First-principles data

Calculations on orthorhombic K$_2$GaV$_3$O$_{10}$ in Pna2$_1$, orthorhombic with r2SCAN+U yield a total magnetic moment of 0.00 μB/formula unit.

With r2SCAN+rVV10, we obtain for trigonal K$_2$Ag$_3$BH$_4$ in P3m1, trigonal a magnetic moment of 0.00 μB/formula unit.

With r²SCAN, we obtain for monoclinic MgNiSi$_2$O$_6$ in C2/c, monoclinic (remark: the magnetic order is undecided) a total spin moment of 2.0 μB per formula unit.

With r²SCAN, we obtain for tetragonal BaGdB$_{12}$ in P4/mmm, tetragonal a magnetic moment of 0.00 μB per formula unit.

Calculations on rhombohedral VCl$_3$ in R$\bar{3}$, rhombohedral with revPBE (remark: it relaxed far from the starting structure) yield a net magnetic moment of 2.0 μB/formula unit.

Calculations on V4CoAuC2 in P-6m2 with r²SCAN yield a magnetic moment per formula unit of 0.00 μB.

With HSE06, we obtain for tetragonal Li$_2$CaTiO$_4$ in I$\bar{4}$2m, tetragonal a magnetic moment of 0.00 μB per formula unit.

Calculations on cubic ScNi$_3$B in Pm$\bar{3}$m, cubic with r²SCAN yield a total magnetic moment of 0.00 μB per formula unit.

With r²SCAN, we obtain for tetragonal Fe$_6$RuGe in P4/mmm, tetragonal (remark: another spin order may be lower) a net moment of 16.32 μB/formula unit.

Calculations on hexagonal LaBe$_2$ in P6/mmm, hexagonal with PBE yield a net moment of 0.00 μB per formula unit.

Calculations on orthorhombic TaVO$_4$ in Pmc2$_1$, orthorhombic with HSE06 (remark: another spin order may be lower) yield a total magnetic moment per formula unit of 2.00 μB.

Calculations on Pd7B3 in P63mc with r²SCAN yield a magnetic moment of 0.00 μB per formula unit.

With mBEEF, we obtain for monoclinic FeHgO in C2/m, monoclinic (remark: another spin order may be lower) a total magnetic moment of 3.34 μB per formula unit.

Calculations on tetragonal Sr$_4$MoCr$_3$O$_{12}$ in P4/mmm, tetragonal with r²SCAN (remark: another spin order may be lower) yield a magnetic moment per formula unit of 2.2 μB.

With HSEsol, we obtain for defect chalcopyrite CdAl2S4 in I-4 a net magnetic moment of 0.00 μB/formula unit.

With r2SCAN+rVV10, we obtain for trigonal Sb$_2$Br$_9$ in P$\bar{3}$m1, trigonal a net moment per formula unit of 0.00 μB.

Calculations on Cr2Co2Ni3Pt in Fmmm with PBEsol (remark: doubtful; another spin order may be lower) yield a magnetic moment per formula unit of 2.24 μB.

With r²SCAN, we obtain for Cu3TiS4 in I-42m a magnetic moment per formula unit of 0.89 μB.

With LDA, we obtain for trigonal HfV$_3$S$_5$Te$_3$ in P3m1, trigonal (remark: another spin order may be lower) a magnetic moment of 1.98 μB per formula unit.

With r²SCAN, we obtain for monoclinic SiSe in C2/m, monoclinic a net moment per formula unit of 0.00 μB.

With r²SCAN, we obtain for tetragonal RuCo$_4$In$_3$ in P4/mmm, tetragonal (remark: another spin order may be lower) a magnetic moment of 6.24 μB per formula unit.

Calculations on tetragonal Mn$_6$PtNi in P4/mmm, tetragonal with PBEsol yield a net magnetic moment of 2.38 μB per formula unit.

With r2SCANh, we obtain for C15 HfV$_2$ (remark: in its own antiferromagnetic order) a total magnetic moment of 0.00 μB/formula unit.

Calculations on orthorhombic Cs$_2$S$_3$ in Cmc2$_1$, orthorhombic with HSE06+D3 yield a net moment of 0.00 μB/formula unit.

Calculations on cubic TiV$_2$Cr in F$\bar{4}$3m, cubic with PBE yield a net magnetic moment of 0.00 μB/formula unit.

Calculations on orthorhombic La$_4$Sb$_3$O$_4$ in Amm2, orthorhombic with r2SCAN+rVV10 yield a magnetic moment of 0.00 μB/formula unit.

Calculations on TiAg2Al in P4/mmm with PBEsol (remark: another spin order may be lower) yield a magnetic moment of 0.96 μB/formula unit.

Calculations on tetragonal Mn$_5$Fe$_2$S$_8$ in I$\bar{4}$m2, tetragonal with r²SCAN yield a magnetic moment of 5.00 μB per formula unit.

With r²SCAN, we obtain for orthorhombic Cu$_2$GaAlSe$_4$ in P222$_1$, orthorhombic a total magnetic moment of 0.00 μB per formula unit.

Calculations on triclinic NaLiMnI$_3$Br in P1, triclinic with HSE06 (remark: another spin order may be lower) yield a total magnetic moment of 5.00 μB per formula unit.

Calculations on monoclinic Ti$_2$MoTe$_6$ in C2/m, monoclinic with r2SCAN+rVV10 yield a net magnetic moment of 0.00 μB/formula unit.

Calculations on Ba2UMnS5O in I4mm with PBEsol (remark: another spin order may be lower) yield a net magnetic moment of 5.0 μB per formula unit.